{"formula": "La3Mg3Pt2Au", "sg": "P-62m", "xc": "r2SCAN meta-GGA", "mean Bader effective charge QB of La [e]": 1.37, "mean Bader effective charge QB of Mg [e]": 1.33, "mean Bader effective charge QB of Pt [e]": -2.46, "mean Bader effective charge QB of Au [e]": -3.18}